| Crystal | Symmetry | Method | Result |
|---|---|---|---|
| Co<sub>4</sub>FeZr | F-43m | r2SCAN | net moment per formula unit 8.57 μB |
| Cr<sub>2</sub>NaRb<sub>3</sub>Br<sub>9</sub> | P-3m1 | r2SCAN+U+rVV10 | total spin moment 7.00 μB per formula unit |
| RhLaGe<sub>2</sub> | Cmcm | r2SCAN | total spin moment 0.00 μB per formula unit |
| TiInYO<sub>5</sub> | Pnma | HSE06 | net moment 0.00 μB/formula unit |